First-principles data

- C7H7NO6Sr (space group P-1), missing N atom (VN): r2SCAN+rVV10 with HSE06 band edges transition level above valence band (0/-1) 2.89 eV, transition level below conduction band (0/-1) 1.87 eV
- orthorhombic arsenic pentoxide, holes: r2SCAN + spin-orbit coupling (remark: The holes are so heavy that they may hop rather than move in bands, which the calculation assumes) highest power factor over relaxation time (300 K) 9.3 ×10¹⁰ W/(m K² s), highest power factor over relaxation time (600 K) 14 ×10¹⁰ W/(m K² s), highest power factor over relaxation time (900 K) 15 ×10¹⁰ W/(m K² s)
- Ba2AgAu3Bi4 (space group P-4m2): r2SCAN+rVV10 resistivity times mean free path along worst axis 66.6 ×10⁻¹⁶ Ω m²
- ThNF (space group R-3m), holes: r2SCAN + spin-orbit coupling Seebeck coefficient at 900 K (doping 1e+18 per cm³) 738 μV/K, Seebeck coefficient at 900 K (doping 1e+19 per cm³) 540 μV/K, Seebeck coefficient at 900 K (doping 1e+20 per cm³) 341 μV/K, Seebeck coefficient at 900 K (doping 1e+21 per cm³) 146 μV/K
- CrGeWO6(110) (space group P4_2nm), terminated by 3 O over Cr2Ge2W2O6, from the bulk band edges: r2SCAN+U surface electron affinity 4.73 eV
- MgPtO3 (space group R3c): r2SCAN (remark: without LO-TO splitting) highest zone-center phonon frequency 644 cm⁻¹
- NdZn(110) on top of La2Zr2O7(110): r2SCAN+rVV10 shortest distance across 2.30 Å, interface dipole 1.05 eV
- ordered In0.125Ga0.875Se0.75S0.25 (space group P3m1), +2% uniaxial strain along [11-20]: rVV10 (remark: doubtful: the gap is so narrow that the bands may be crossed or inverted) calculated smallest direct gap 0.140 eV